bixbyite In2O3 [Ia-3], S on O's site by HSE06 → transition level (0/2+) above E_v 1.54 eV, transition level (0/2+) below E_c 1.06 eV
LaNi₂P₂ [I4/mmm, tetragonal] by r2SCAN → phonon contribution to the Helmholtz free energy (T = 50 K) 35 meV per atom, phonon contribution to the Helmholtz free energy (T = 100 K) 32 meV per atom, phonon contribution to the Helmholtz free energy (T = 200 K) 15 meV per atom, phonon contribution to the Helmholtz free energy (T = 298 K) -13 meV per atom, phonon contribution to the Helmholtz free energy (T = 600 K) -139 meV per atom, phonon contribution to the Helmholtz free energy (T = 1000 K) -366 meV per atom